First-principles data

[r²SCAN] Fe2ScOsO8 (Cmmm, no. 65), 57Fe Mössbauer spectrum: δ_IS (Fe, rel. to α-Fe) = 0.45 mm/s, Fe Mössbauer ΔE_Q = 0.31 mm/s, electric field gradient V_zz at Fe = 1.85 ×10²¹ V/m², quadrupole asymmetry parameter for iron = 0.06, local spin moment inside the Fe sphere = 3.71 μB
[r²SCAN] PbFeMo2O8 (C2/m, no. 12), 57Fe Mössbauer spectrum: δ_IS (Fe, rel. to α-Fe) = 1.06 mm/s, Fe Mössbauer ΔE_Q = 2.99 mm/s, electric field gradient V_zz at Fe = 17.8 ×10²¹ V/m², quadrupole asymmetry parameter for iron = 0.21, local spin moment inside the Fe sphere = 3.47 μB